DFT results

Within r²SCAN+rVV10, P6/mmm HfB2(10-11) on Imma BaAg2(112) is found to have a work per unit area to separate the interface into two free surfaces of 1.86 J/m^2, a shortest distance across the interface of 2.41 Å and a work function difference (HfB₂ minus BaAg₂) of 1.56 eV. Within rSCAN, Al₄PAsSb₂ (P4̄m2) is found to have a ΔHf of -0.44 eV/atom. Within r2SCAN, BaMgTaN₃ (Cmcm) (remark: elastically unstable) is found to have a single-crystal elastic constant C44 of 60.9 GPa, a single-crystal elastic constant C55 of -5.9 GPa and a single-crystal elastic constant C66 of 48.2 GPa. Within r2SCAN, Y₂ScNiCu₂Al₃ (Amm2) is found to have a number of electrons in occupied 3d states per Cu atom of 9.7, a copper 3d band centre (filled states only, Fermi level at zero) of -3.45 eV, a number of electrons in occupied 3p states per Al atom of 2.5 and an aluminum 3p band centre (filled states only, Fermi level at zero) of -2.57 eV. Within HSE06, the C_Si-Hᵢ associate in quartz (silica) (P3₂21) is found to have a pairing energy (energy cost of separating the pair) for p-type limit, EF = Ev of 0.38 eV, a pairing energy (energy cost of separating the pair) for EF = Ev + Eg/2 of 1.18 eV and a pairing energy (energy cost of separating the pair) for neutral defects of 1.68 eV. Sc₂Ru₂In (Immm) was studied in r2SCAN, where its absolute value of eQV_zz/h at the ruthenium nucleus equals 24.1 MHz, its highest zero-field quadrupole resonance frequency of the Ru nuclei equals 7.21 MHz, its Vzz(In) equals 24.8 ×10²¹ V/m², its In quadrupolar asymmetry parameter ηQ equals 0.60, its absolute value of eQV_zz/h at the indium nucleus equals 463 MHz and its highest zero-field quadrupole resonance frequency of the In nuclei equals 74.9 MHz. CaTlO₆Br (P312) was studied in r²SCAN+D3(BJ)-ATM, where its average ε∞ equals 4.028 and its long-wavelength refractive index n∞ averaged over polarisation directions equals 2.007. The point defect Va_Cd in Cd₃BeS₄ (P4̄3m) was studied in HSE06, where its transition level ε(2+/-) measured from the VBM equals 1.08 eV, its transition level ε(2+/-) measured down from the CBM equals 1.68 eV, its transition level ε(-/2-) measured from the VBM equals 1.10 eV and its transition level ε(-/2-) measured down from the CBM equals 1.66 eV. Rb2Ag2ZrTeS3 (P1) was studied in r²SCAN+rVV10, where its average net Bader charge per Rb atom equals 0.82 e, its average net Bader charge per Ag atom equals 0.22 e, its average net Bader charge per Zr atom equals 1.90 e, its average net Bader charge per Te atom equals -0.83 e and its average net Bader charge per S atom equals -1.05 e. Within r²SCAN+U+rVV10, GdBiCuO₄ (I4mm) is found to have an absolute value of eQV_zz/h at the bismuth nucleus of 113 MHz, a highest zero-field quadrupole resonance frequency of the Bi nuclei of 18.9 MHz, a Vzz(Cu) of -4.25 ×10²¹ V/m², a Cu quadrupolar asymmetry parameter ηQ of 0.00, an absolute value of eQV_zz/h at the copper nucleus of 22.6 MHz and a highest zero-field quadrupole resonance frequency of the Cu nuclei of 11.3 MHz. Nb on W's site in Ba3SrZn2W2O12 (R3m) (site 3a at 0 0 0.38) was studied in HSE06, where its transition level ε(+/-) measured from the VBM equals 0.94 eV and its transition level ε(+/-) measured down from the CBM equals 3.55 eV. Within PBEsol, a (0001) film of Sc3Zr (about 8 Å thick, with Hf for the outermost Sc) is found to have a mean NN distance of 3.050 Å, a thickness excluding van der Waals radii of 4.823 Å and a shortest interatomic distance between a substituted site and the remainder of the film of 3.047 Å. P2₁/c TaON(111̄) with a Pm3̄m TmIn₃(100) overlayer was studied in r²SCAN+rVV10 (remark: this method failed a lab check: work of separation), where its work per unit area to separate the interface into two free surfaces equals 1.76 J/m^2. Negative charge carriers (e⁻) in elpasolite-type (NH₄)₂NaGaF₆ was studied in HSE06 + spin-orbit coupling, where its thermoelectric power (TEP) at 900 K with doping of 1e+18 per cubic centimetre equals -558 μV/K, its thermoelectric power (TEP) at 900 K with doping of 1e+19 per cubic centimetre equals -360 μV/K and its thermoelectric power (TEP) at 900 K with doping of 1e+20 per cubic centimetre equals -175 μV/K. Within r2SCAN, Ti₇As₂S₂ (Imm2) is found to have a lightness (L*) of 78, an a* of 0.00, a b* value of 2 and a chroma C* of 2. Within r2SCAN, V₃RuRh₄ (Amm2) is found to have a single-crystal elastic constant C44 of 98.7 GPa, a single-crystal elastic constant C55 of 76.4 GPa and a single-crystal elastic constant C66 of 107 GPa. Within r2SCAN, AgPtSbS₃ (P2₁2₁2₁) is found to have a single-crystal elastic constant C44 of 7.4 GPa, a single-crystal elastic constant C55 of 10.6 GPa and a single-crystal elastic constant C66 of 16.0 GPa. Rh₂AuZn₈ (C2/m) was studied in r2SCAN, where its reflectivity at 450 nm equals 50 %, its reflectivity at 550 nm equals 56 %, its reflectivity at 633 nm equals 60 % and its reflectivity at 650 nm equals 60 %. Within r²SCAN+rVV10 shifted to the HSE06 gap, C₁₁H₈Cl₂N₂OS (P1̄) is found to have a long-wavelength limit of the optical refractive index n∞ of 1.83, an ion-clamped dielectric constant of 3.34, a refractive index at a wavelength of 589 nm of 1.88, a Δn(λ → ∞) of 0.262, an optical anisotropy Δn (589 nm) of 0.289 and an Abbe no. of 23. LaY₂ScAs₄ (P2/m) was studied in r²SCAN+rVV10, where its reflectivity at 450 nm equals 37 %, its reflectivity at 550 nm equals 37 %, its reflectivity at 633 nm equals 37 % and its reflectivity at 650 nm equals 38 %. Within r²SCAN+U, CrW₃(PO₄)₆ (P1) is found to have a magnetic moment per atom of 0.00 Bohr magnetons per atom. Th₂NBr₃ (C2/m) was studied in r²SCAN+rVV10, where its electron band mass equals 3.00 m_0. Ca₂ScZn₃ (Cmmm) was studied in r2SCAN, where its average net Bader charge per Ca atom equals 1.29 e, its average net Bader charge per Sc atom equals 1.42 e and its average net Bader charge per Zn atom equals -1.33 e. RbLiPa₂Te₅ (I4/mcm) was studied in r²SCAN+rVV10, where its protactinium site moment equals 0.96 Bohr magnetons.